With r2SCAN+rVV10, we obtain for Ca3Pt (Cmcm, orthorhombic) a layer-to-layer distance in the crystal of 6.35 Å and a d_min (interlayer, atom to atom) of 3.96 Å.
Calculations on Zn4MnSe5 (I-4, tetragonal) with r2SCAN+rVV10 yield a C16 of 9.4 GPa.